Simulation summary

Within HSE06 hybrid DFT, rock-salt lanthanum monoarsenide (No. 225) is found to have a magnetic moment per atom of 0.00 μB per atom. rock-salt muriate of potash was studied in DFT (PBEsol), where its isotropic shear modulus μ (Hill approximation) equals 10.01 GPa, its isotropic Young's modulus in the Voigt–Reuss–Hill (VRH) scheme equals 25.48 GPa, its stiffness matrix element C11 equals 43.70 GPa, its stiffness matrix element C12 equals 6.14 GPa, its stiffness matrix element C44 equals 6.39 GPa and its isotropic Poisson ratio (VRH) equals 0.272. As measured, it has a shear modulus of 10.2 GPa (polycrystal, 99% dense), a Young's modulus of 24 GPa (298 K, forged single crystal), a C11 of 40.95 GPa (adiabatic), a C12 of 6.9 GPa (295 K), a C44 of 6.34 GPa (single crystal, 298 K) and a Poisson's ratio of 0.278 (rock salt, 295 K, Hill average from single-crystal elastic constants, ultrasonic pulse).